First-principles data

## monoclinic Ge2Sc2Te5 (Cm, #8)
LDA results
unit cell volume (Z = 2): 494.8 Å³
volume per atom: 27.49 Å³

## rhombohedral lead cadmium tin sulfide (Pb2CdSnS4) (R-3m, #166)
LDA results
unit cell volume (hexagonal axes): 548.8 Å³
number of atoms in the cell: 24